Crystal & Space group & Theory & Cell volume V [Å³] & Number of formula units Z & Volume per atom [Å³] \\
\hline
NbNi$_2$ & Fd$\bar{3}$m, no. 227 & PET-OMat-S (machine-learned potential) & 312.0 & 8 & 13.00 \\
LaAg2Zn & C2/c & PET-OMat-S (machine-learned potential) & 357.8 & 4 & 22.36 \\